Calculated properties

Task: estimate the DFT-r2SCAN result for tetragonal Hf2Mg (I4/mmm, no. 139).
Answer: density of states at the Fermi energy including spin-orbit interaction 0.42 per eV per atom and cohesion energy calculated with SO coupling 4.57 eV/atom

Task: estimate the GFN1-xTB (tight binding) result for orthorhombic Nb (Fddd, no. 70) (remark: doubtful: it relaxed to a cell whose proportions differ from the given one's by over 8%).
Answer: E − E_bcc 73.84 meV/atom